r2SCAN+D3 gives non-crystalline Ga–Ge–Si–Se (7 at.% Ga, 33 at.% Ge, 18 at.% Si and 42 at.% Se) (remark: a learned potential made the glass) a formation energy per atom of -0.139 eV/atom.
r2SCAN gives non-crystalline Si-Al-Y-O-N (cation ratio Si:Al:Y = 43:30:27, N/(N+O) = 0.15) (remark: a learned potential made the glass) a formation energy per atom of -2.919 eV/atom.